DFT results

Calculations on Al$_2$Ge$_2$O$_7$ (C2/c) with DFT-r2SCAN yield a unit cell volume (44 atoms) of 504.2 Å³. Calculations on Nb$_2$ZrHfSe$_8$ (P2/m) with DFT-PBE yield a unit cell volume of 263.4 Å³ and a number of formula units Z of 1.